{"formula": "Ti2Si(100) slab", "sg": "I4/mcm", "case": "15.2 Å film", "xc": "DFT-r2SCAN", "E_vac − EF [eV]": 2.91}
{"formula": "Hf2Ta2Al3(10-11) slab", "sg": "P6/mmm", "case": "outermost layer Ta, subsurface Hf", "xc": "DFT-r2SCAN", "E_vac − EF [eV]": 3.67}
{"formula": "Zr2AuGe2(100) slab", "sg": "P4/mbm", "case": "13.6 Å film", "xc": "rev-vdW-DF2", "E_vac − EF [eV]": 3.78}
{"formula": "La3Pt4", "sg": "R-3", "case": "(10-11) surface, ending in La over Pt", "xc": "DFT-r2SCAN", "E_vac − EF [eV]": 2.90}